Computed values

Crystal	Space group	System	Functional	Remark	Result	expt.
Fe6SnSi	P4/mmm	spins alternating (100) planes	r2SCAN	doubtful	average volume per atom 12.8 Å³/atom	-
pyrochlore Y2Ti2O7	Fd-3m	-	r2SCAN	-	cell parameter a 10.095 Å	a = 10.09 Å (pyrochlore, X-ray diffraction)
C12H10N2O4S	P-1, #2	-	r2SCAN+rVV10 shifted to the HSE06 gap	-	long-wavelength index of refraction 1.83; ion-clamped dielectric constant 3.37; RI at 589 nm 1.91; Δn (long-wavelength limit) 0.257; birefringence at 589 nm 0.306; V-number 13	-
YGaIrO6	P-31c	at 600 K	r2SCAN	-	median mean free path of heat-carrying phonons 18 nm; median group velocity of heat-carrying phonons 2.8 km/s; median τ of heat-carrying phonons 6.0 ps	-
ordered BeGeAs1.5P0.5	C2, #5	Al on the Ge site, in the growth that favours it most	r2SCAN with HSE06 band edges	-	formation energy at the VBM for charge state 0 0.67 eV; formation energy at the VBM for charge state -1 0.71 eV	-
triclinic WO3	P-1	(001) surface	r2SCAN	-	surface energy γ 0.46 J m-2	-
SmRh2B2C	I4/mmm, #139	-	r2SCAN	-	principal component of the electric field gradient at the rhodium site 12.9 ×10²¹ V/m²; rhodium electric field gradient (EFG) asymmetry parameter 0.00; principal component of the electric field gradient at the boron site -1.48 ×10²¹ V/m²; boron electric field gradient (EFG) asymmetry parameter 0.00; magnitude of the B quadrupole coupling constant 1.46 MHz; frequency of the uppermost B NQR line 0.729 MHz	-
Cu3O2F2	P2_1/c, #14	-	r2SCAN+U	-	Curie-Weiss temperature θCW 6.3 K	-
Ag2BeSnS4	I-4, #82	Sb on the Sn site	HSE06	-	transition level ε(0/+) measured from the VBM 1.31 eV; transition level ε(0/+) measured down from the CBM 0.77 eV; transition level ε(−/0) measured from the VBM 1.71 eV; transition level ε(−/0) measured down from the CBM 0.37 eV	-
CeCuOTe	P4/nmm, #129	(101) slab, 11.1 Å film	MACE-MPA-0 (machine-learned potential)	-	surface energy γ 0.50 J m-2	-
SrNi2Sn	P6_3/mmc, #194	-	r2SCAN	-	unscreened Drude plasma energy 5.13 eV; lowest principal unscreened plasma frequency 2.08 eV; lowest-energy plasmon 11.79 eV; solar absorptance at zero transmittance 45 %; T_vis of a 10 nm film 37 %; spectral width of the hyperbolic regime 0.62 eV	-
La2CoSi2	C2/m, #12	-	r2SCAN	-	per-atom electron population of the occupied Si(3p) states 3.0; occupied Si 3p band centre relative to EF -2.35 eV	-
CaYIn6	P4/mmm	-	r2SCAN	-	reflectance at a wavelength of 450 nm 75 %; reflectance at a wavelength of 550 nm 78 %; reflectance at a wavelength of 633 nm 78 %; reflectance at a wavelength of 650 nm 78 %	-
Sc3Zr2	C2/m, #12	-	r2SCAN	-	NN Zr–Zr separation 2.83 Å; Sc–Zr nearest-neighbor distance 2.90 Å; NN Sc–Sc separation 3.20 Å	-
K2AgF5	C2/c, #15	-	r2SCAN	-	density 3.30 g cm⁻³	-
Sc4AgZn3	R-3m	-	r2SCAN	-	mean imaginary part of the interband dielectric function from 800 to 2500 nm 12	-
BaCu2(PO4)2·H2O	P2_12_12_1, #19	-	r2SCAN	-	energy offset ΔE to the next same-spin valence band 0.00 eV	-
UCu2Si2	I4/mmm	-	r2SCAN	-	lightness (L*) 76; a* 1; color parameter b* 2; metric chroma C*ab 3	-
Mo2Ir2PtB5	Imm2, #44	-	r2SCAN	-	N(EF) including spin-orbit coupling 0.39 per eV per atom	-
YbBe2Si2	P4/nmm, #129	-	r2SCAN	-	mean Bader atomic volume of ytterbium 14.8 Å³; mean Bader atomic volume of beryllium 3.0 Å³; mean Bader atomic volume of silicon 25.0 Å³	-
YAgAs	P-6m2, #187	-	PET-OMat-S (machine-learned potential)	-	minimum optical phonon frequency ω_min at the Γ point (imaginary modes negative) -39.02 cm^-1	-
chalcopyrite ZnGeAs2	I-42d	Ge vacancy	r2SCAN with HSE06 band edges	-	unpaired-spin count for q = 0 0.00; unpaired-spin count for q = -2 0.00; unpaired-spin count for q = -3 1	-
Ca3Cu4Al4	I-43m	-	r2SCAN	-	mean Bader charge on calcium atoms 1.38 e; mean Bader charge on copper atoms -2.05 e; mean Bader charge on aluminum atoms 1.02 e	-
lead disulfide	I4/mcm, #140	-	HSE06 + spin-orbit coupling	-	electrical conductivity per relaxation time σ/τ of the undoped material at room temperature 0.0093 ×10¹⁸ per Ω m s; electrical conductivity per relaxation time σ/τ of the undoped material at 600 K 0.28 ×10¹⁸ per Ω m s; electrical conductivity per relaxation time σ/τ of the undoped material at 900 K 1.1 ×10¹⁸ per Ω m s	-